{"formula": "KNaSb2S4", "sg": "P21, No. 4", "xc": "r2SCAN+rVV10", "unit cell volume [Å³]": 414.1, "number of formula units Z": 2}
{"formula": "Ta2AuAl", "sg": "P4/mmm", "xc": "r2SCAN meta-GGA", "unit cell volume [Å³]": 67.15, "number of formula units Z": 1, "volume per atom [Å³]": 16.79}
{"formula": "In4Bi", "sg": "C2/m, No. 12", "xc": "GGA-PBEsol", "unit cell volume (10 atoms) [Å³]": 269.5, "volume per atom [Å³]": 26.95}
{"formula": "Cs2RuO2Cl4", "sg": "I4/mmm, No. 139", "xc": "PET-MAD-S 1.6 (machine-learned potential)", "unit cell volume (18 atoms) [Å³]": 514.0}
{"formula": "BaPdZn3", "sg": "Pm-3m, No. 221", "xc": "MACE-MPA-0 (machine-learned potential)", "unit cell volume [Å³]": 123.1, "number of atoms in the cell": 5}
{"formula": "Y2GaInN4", "sg": "I-4m2, No. 119", "xc": "GGA-PBEsol", "unit cell volume (16 atoms) [Å³]": 208.4, "volume per atom [Å³]": 13.02}
{"formula": "Sr2PtH4", "sg": "I4/mmm", "xc": "r2SCAN meta-GGA", "unit cell volume [Å³]": 205.3, "number of atoms in the cell": 14, "volume per atom [Å³]": 14.67}
{"formula": "Sc8PdCu2", "sg": "C2/m, No. 12", "xc": "GGA-PBEsol", "unit cell volume (Z = 2) [Å³]": 437.7}
{"formula": "InGaN2", "sg": "P3m1", "xc": "PET-OMat-S (machine-learned potential)", "unit cell volume [Å³]": 55.62, "number of atoms in the cell": 4}
{"formula": "In6AlAsP2Sb4", "sg": "Cm", "xc": "SOGGA", "unit cell volume [Å³]": 826.1, "number of atoms in the cell": 28}
{"formula": "ZrCr2", "sg": "Cmcm, No. 63", "xc": "r2SCAN meta-GGA", "unit cell volume (24 atoms) [Å³]": 399.1}
{"formula": "TlPtAuS2", "sg": "Pnma, No. 62", "xc": "r2SCAN+rVV10", "unit cell volume [Å³]": 456.2, "number of formula units Z": 4}
{"formula": "Hf2ZrCN2", "sg": "P3m1, No. 156", "xc": "r2SCAN meta-GGA", "unit cell volume [Å³]": 72.61, "number of formula units Z": 1}
{"formula": "Co3Ga4(PO4)6", "sg": "P-1, No. 2", "xc": "r2SCAN+U", "unit cell volume (37 atoms) [Å³]": 398.1, "volume per atom [Å³]": 10.76}
{"formula": "ZrSHCl", "sg": "R3m", "xc": "r2SCAN+D3(BJ)", "unit cell volume (hexagonal axes, 12 atoms) [Å³]": 203.0}
{"formula": "stannite-type CuZn2GaS4", "xc": "r2SCAN meta-GGA", "unit cell volume (16 atoms) [Å³]": 305.4, "volume per atom [Å³]": 19.09}